When scheelite-type RbTcO4 in I41/a is calculated with DFT-PBEsol, the unit-cell volume (Z = 4) is 443.8 Å³ and the volume per atom is 18.49 Å³.

We ran DFT-r2SCAN on Ti2HfC2N in I4mm and found that its unit cell volume is 129.4 Å³, its number of atoms in the cell is 12 and its volume per atom is 10.78 Å³.